Compound & Space group & System & Theory & Remark & Calculated energy band gap [eV] \\
\hline
BiBaO$_2$Br & I4mm & at the lattice parameters of BaBiO$_2$I & HSE06 hybrid DFT & - & 2.81 \\
K2SmP2S7 & C2 & - & HSE06 hybrid DFT & 4f levels left out & 3.33 \\
Pd$_3$Ca$_2$Ge & R$\bar{3}$m & - & HSE06 hybrid DFT & - & 0.00 \\
Cs3GdV2O8 & P-3m1 & - & r2SCAN meta-GGA & - & 3.69 \\
SnNbTiHf & P4mm & - & PBEsol+DMFT & - & 0.00 \\
W2MoSiC4 & P3m1 & P3m1 order with 40% unlike pairs & DFT (PBEsol) & - & 0.00 \\
AgIn$_x$Ga$_{1-x}$Te$_2$ (x = 0.65) & I$\bar{4}$2d & random substitutional alloy & HSE06 hybrid DFT & - & 1.06 \\
Cu$_2$ScY$_2$ & P4/mbm & - & r2SCAN meta-GGA & - & 0.00 \\
C$_7$H$_5$Br$_2$NO$_2$ & P$\bar{1}$ & - & r2SCAN+rVV10 & - & 2.86 \\
Ga$_2$RhLa & P2$_1$/m & - & r2SCAN meta-GGA & - & 0.00 \\
HgAg$_2$SI$_2$ & Cmc2$_1$ & - & HSE06 hybrid DFT & - & 2.42 \\
CsTiP2O7 & P21/c & - & HSE06 hybrid DFT & - & 3.09 \\
RhAgS$_2$ & R3m & - & HSE06 hybrid DFT & - & 1.60 \\
InAg3 & Pmmm & - & HISS & - & 0.00 \\
PdBaSe & Cmcm & - & HSE06 hybrid DFT & doubtful & 0.43 \\
CrSbO2F6 & P-1 & - & HSE06 hybrid DFT & - & 2.81 \\